First-principles data

| Compound | Symmetry | Case | Functional | Result | observed |
|---|---|---|---|---|---|
| rhombohedral ordered Cd0.8Zn0.2S | R3m, #160 | - | r2SCAN meta-GGA | rms displacement along one axis at 0 K (Cd) 0.047 Å; rms displacement along one axis at 0 K (Zn) 0.051 Å; rms displacement along one axis at 0 K (S) 0.053 Å | - |
| hexagonal close-packed Ni | - | under uniaxial strain of +1.5% in the [0001] direction | r2SCAN meta-GGA | net moment 0.70 μB/atom | unstrained Ni (Fm-3m): saturation moment per atom 0.616 μB (near 0 K) |
| Gd3Pt2AuIn3 | P-62m | on the lattice of La3Pt2AuIn3 | HSEsol | computed band gap 0.00 eV | - |
| hexagonal CaP2Pb2 | P6_3/mmc, #194 | - | r2SCAN+rVV10 shifted to the HSE06 gap | refractive index at 589 nm (across c) 4.24; refractive index at 589 nm (along c) 3.41 | - |